lithium holmium tetraphosphate [C2/c, #15] by DFT-r2SCAN (remark: 4f levels left out) → hull distance 0.0 meV per atom, mass per unit volume 3.70 g cm⁻³